At the DFT (LDA) level, NiAs-type titanium arsenide shows a cell volume of 66.71 Å³, a number of formula units Z of 2 and a volume per atom of 16.68 Å³.
According to PBE+U, FeInF<sub>5</sub> (space group Cmcm, #63) has a cell volume of 439.0 Å³, a number of formula units Z of 4 and a volume per atom of 15.68 Å³.
According to PBE+D3(BJ), Sb<sub>4</sub>SSe<sub>3</sub>I<sub>4</sub> (space group Pm, #6) has a cell volume (Z = 1) of 362.8 Å³.
According to DFT-r2SCAN, MgPd<sub>6</sub>Cu (space group P4/mmm, #123) has a cell volume (8 atoms) of 117.2 Å³ and a volume per atom of 14.65 Å³.
At the DFT-PBEsol level, Ca<sub>6</sub>BiPbN<sub>2</sub> (space group Fm-3m, #225) shows a cell volume of 913.4 Å³ and a number of atoms in the cell of 40.
At the PET-MAD-S 1.6 (machine-learned potential) level, Pd<sub>2</sub>NBr (space group P4<sub>2</sub>, #77) shows a cell volume of 323.2 Å³ and a number of formula units Z of 4.
According to PET-OMat-S (machine-learned potential), HfTiN<sub>2</sub> (space group Pmmn, #59) has a cell volume (8 atoms) of 86.07 Å³ and a volume per atom of 10.76 Å³.
According to DFT-r2SCAN, CsAgTe2 (space group I4/mmm) has a cell volume of 581.3 Å³ and a number of formula units Z of 4.
According to HSEsol+SOC, TiW<sub>2</sub>Al<sub>2</sub> (space group P4/mbm, #127) has a cell volume (Z = 2) of 150.2 Å³.
At the optPBE-vdW level, SrAg<sub>2</sub>GaSi (space group C2, #5) shows a cell volume of 221.9 Å³, a number of formula units Z of 2 and a volume per atom of 22.19 Å³.
At the DFT-r2SCAN level, Sr<sub>6</sub>AuZn<sub>2</sub> (space group C2/m, #12) shows a cell volume (Z = 8) of 2719 Å³.
According to DFT-r2SCAN, GdMg<sub>2</sub>Co (space group Cmcm, #63) has a cell volume (Z = 4) of 342.6 Å³.
At the DFT-PBEsol level, Cs<sub>2</sub>NaNF<sub>6</sub> (space group Fm-3m, #225) shows a cell volume (Z = 4) of 604.4 Å³ and a volume per atom of 15.11 Å³.
At the DFT-HSE06 level, CaLaLuZn (space group I4/mmm, #139) shows a cell volume (16 atoms) of 511.3 Å³ and a volume per atom of 31.96 Å³.
At the PBE+U level, Cu2NiV3O8 (space group C2/m) shows a cell volume (28 atoms) of 304.9 Å³.
At the DFT-PBEsol level, ytterbium ferrite orthoferrite shows a cell volume (20 atoms) of 204.9 Å³.
At the r²SCAN+rVV10 level, tetragonal BiOCl (space group P4/nmm) shows a cell volume of 111.4 Å³, a number of formula units Z of 2 and a volume per atom of 18.57 Å³.
At the DFT-r2SCAN level, Sr<sub>3</sub>Cu<sub>4</sub>Ge<sub>4</sub> (space group Immm, #71) shows a cell volume (Z = 2) of 458.9 Å³.
According to DFT-r2SCAN, MnSbSe<sub>2</sub>Cl (space group C2/m, #12) has a cell volume of 508.2 Å³ and a number of formula units Z of 4.
At the r²SCAN+rVV10 level, Pd<sub>5</sub>Br<sub>2</sub>Cl<sub>8</sub> (space group C2/m, #12) shows a cell volume of 706.5 Å³, a number of formula units Z of 2 and a volume per atom of 23.55 Å³.
According to DFT-r2SCAN, CdZn<sub>2</sub>SeTe<sub>2</sub> (space group I-4m2, #119) has a cell volume (12 atoms) of 342.8 Å³ and a volume per atom of 28.57 Å³.
According to DFT (LDA), Ba<sub>2</sub>HgAuAs<sub>2</sub> (space group P-6m2, #187) has a cell volume of 163.1 Å³ and a number of formula units Z of 1.
According to PBE+U, Ag<sub>2</sub>TiCrO<sub>4</sub> (space group Imma, #74) has a cell volume (32 atoms) of 405.4 Å³ and a volume per atom of 12.67 Å³.
According to r²SCAN+rVV10, Y2CoC (space group Immm) has a cell volume of 162.0 Å³ and a number of atoms in the cell of 8.
According to PET-OMAD-S (machine-learned potential), BaRu<sub>2</sub>BP (space group I4mm, #107) has a cell volume (10 atoms) of 182.9 Å³.
At the CHGNet 0.3.0 (machine-learned potential) level, Pb<sub>2</sub>TiSnO<sub>6</sub> (space group Fm-3m, #225) shows a cell volume of 531.3 Å³ and a number of atoms in the cell of 40.
At the DFT-PBE level, rutile tin dioxide (space group P4<sub>2</sub>/mnm, #136) shows a cell volume (Z = 2) of 77.01 Å³.
According to CHGNet 0.3.0 (machine-learned potential), half-Heusler lanthanum platinum bismuthide (space group F-43m, #216) has a cell volume (Z = 4) of 338.3 Å³ and a volume per atom of 28.19 Å³.
According to DFT-r2SCAN, Nb3Zn3C (space group Fd-3m) has a cell volume of 1609 Å³ and a number of formula units Z of 16.
According to LAK, SrAl<sub>2</sub>C<sub>2</sub> (space group P-3m1, #164) has a cell volume (Z = 1) of 71.20 Å³ and a volume per atom of 14.24 Å³.
According to r²SCAN+rVV10, spinel zinc thioaluminate has a cell volume of 996.2 Å³, a number of formula units Z of 8 and a volume per atom of 17.79 Å³.
According to DFT-HSE06, Au<sub>4</sub>Cu (space group I4/mmm, #139) has a cell volume of 164.6 Å³ and a number of atoms in the cell of 10.